Task: estimate the r2SCAN+U result for LuWO4 (space group P-1, triclinic).
Answer: unit cell volume 148.4 Å³, number of formula units Z 2 and volume per atom 12.37 Å³

Q: What does r2SCAN+D3(BJ) give for Y6Zn3SiGe2 (space group C2/m)?
A: The unit cell volume is 522.3 Å³ and the number of atoms in the cell is 24.